Computed values

Compound	Space group	Method	Result
barium copper tantalum telluride Ba₂CuTaTe₅	No. 1	r²SCAN	mean atomic volume 37.5 A^3/atom
MgHfPt₂ intermetallic	No. 225	r²SCAN	⟨q_Bader⟩(Mg) 1.62 e; ⟨q_Bader⟩(Hf) 1.90 e; ⟨q_Bader⟩(Pt) -1.76 e
AgCu₄(AsO₄)₃	No. 15	r²SCAN	energy above the convex hull 0.0 meV/atom; cohesive energy (E_coh) 4.09 eV per atom; density 5.33 g/cm^3
manganese scandium nitride MnScN₂	No. 14	r²SCAN	formation energy per atom -1.36 eV per atom